Simulation summary

full-Heusler CrFe₂Si by DFT (r2SCAN) -> pressure coefficient of the band gap dE_g/dP -1.7 meV/GPa, theoretical dE_g/d ln V 0.43 eV, theoretical V(∂E_g^dir/∂V) 1.44 eV, relative change in magnetic moment per unit volumetric strain, (dM/M)/(dV/V) 1.01, bulk modulus (K) 258 GPa
SrGa2As2 (P2/m) by DFT (r2SCAN) -> pressure coefficient of the band gap dE_g/dP 52.1 meV/GPa, theoretical dE_g/d ln V -2.95 eV, theoretical V(∂E_g^dir/∂V) -2.95 eV, bulk modulus (K) 56.6 GPa
Ba₂Br₅Cs (P2₁/c) by r2SCAN+rVV10 -> pressure coefficient of the band gap dE_g/dP -83.9 meV/GPa, theoretical dE_g/d ln V 1.64 eV, theoretical V(∂E_g^dir/∂V) 1.64 eV, bulk modulus (K) 19.5 GPa
O₇Sn₂Tm₂ (Fd3̄m) by DFT (r2SCAN) (remark: 4f levels left out) -> pressure coefficient of the band gap dE_g/dP 33.7 meV/GPa, theoretical dE_g/d ln V -6.52 eV, theoretical V(∂E_g^dir/∂V) -6.52 eV, bulk modulus (K) 194 GPa
CaV3O(PO4)3 (P21) by r2SCAN+U -> pressure coefficient of the band gap dE_g/dP 5.4 meV/GPa, theoretical dE_g/d ln V -0.51 eV, theoretical V(∂E_g^dir/∂V) -0.52 eV, relative change in magnetic moment per unit volumetric strain, (dM/M)/(dV/V) 0.10, bulk modulus (K) 94.6 GPa
B₄H₄K₂O₉ (Pbcn) by DFT (r2SCAN) -> pressure coefficient of the band gap dE_g/dP 135 meV/GPa, theoretical dE_g/d ln V -4.12 eV, theoretical V(∂E_g^dir/∂V) -4.12 eV, bulk modulus (K) 30.5 GPa
CsH₃Li₂O₃ (P2₁/m) by DFT (r2SCAN) -> pressure coefficient of the band gap dE_g/dP 240 meV/GPa, theoretical dE_g/d ln V -6.17 eV, theoretical V(∂E_g^dir/∂V) -6.17 eV, bulk modulus (K) 25.7 GPa
Cr₃GaHfSe₈ (R3m) by DFT (r2SCAN) -> pressure coefficient of the band gap dE_g/dP -1.2 meV/GPa, theoretical dE_g/d ln V 0.07 eV, theoretical V(∂E_g^dir/∂V) 0.07 eV, relative change in magnetic moment per unit volumetric strain, (dM/M)/(dV/V) 0.41, bulk modulus (K) 56.2 GPa
Cs2Se (Fdd2) by r2SCAN+rVV10 -> pressure coefficient of the band gap dE_g/dP 218 meV/GPa, theoretical dE_g/d ln V -2.75 eV, theoretical V(∂E_g^dir/∂V) -2.71 eV, bulk modulus (K) 12.6 GPa
triple perovskite Ba₃CoO₉Ta₂ by r2SCAN+U -> pressure coefficient of the band gap dE_g/dP -28.7 meV/GPa, theoretical dE_g/d ln V 4.35 eV, theoretical V(∂E_g^dir/∂V) 4.00 eV, relative change in magnetic moment per unit volumetric strain, (dM/M)/(dV/V) -0.03, bulk modulus (K) 151 GPa
zinc-blende GaSb (F4̄3m) by r2SCAN+rVV10 -> pressure coefficient of the band gap dE_g/dP 136 meV/GPa, theoretical dE_g/d ln V -7.63 eV, theoretical V(∂E_g^dir/∂V) -7.63 eV, bulk modulus (K) 56.0 GPa; vs experimental value: pressure slope of the gap = 140 meV/GPa (zincblende, 300 K), bulk modulus = 56.5 GPa
Ba2CoInO5 (P21) by r2SCAN+U -> pressure coefficient of the band gap dE_g/dP -28.2 meV/GPa, theoretical dE_g/d ln V 2.14 eV, theoretical V(∂E_g^dir/∂V) 2.17 eV, relative change in magnetic moment per unit volumetric strain, (dM/M)/(dV/V) 0.10, bulk modulus (K) 75.7 GPa
CuCoF5 (C2/c) by r2SCAN+U -> pressure coefficient of the band gap dE_g/dP -66.0 meV/GPa, theoretical dE_g/d ln V 2.26 eV, theoretical V(∂E_g^dir/∂V) 1.81 eV, relative change in magnetic moment per unit volumetric strain, (dM/M)/(dV/V) -0.02, bulk modulus (K) 34.2 GPa
AgBiS₂ (R3̄m) by DFT (r2SCAN) -> pressure coefficient of the band gap dE_g/dP -14.1 meV/GPa, theoretical dE_g/d ln V 0.94 eV, theoretical V(∂E_g^dir/∂V) 0.48 eV, bulk modulus (K) 66.8 GPa
AgMgScF6 (P-31c) by DFT (r2SCAN) -> pressure coefficient of the band gap dE_g/dP -34.7 meV/GPa, theoretical dE_g/d ln V 1.50 eV, theoretical V(∂E_g^dir/∂V) 1.44 eV, bulk modulus (K) 43.1 GPa
Ba₂CaMoO₆ (C2/m) by DFT (r2SCAN) -> pressure coefficient of the band gap dE_g/dP 12.3 meV/GPa, theoretical dE_g/d ln V -1.51 eV, theoretical V(∂E_g^dir/∂V) -1.61 eV, bulk modulus (K) 122 GPa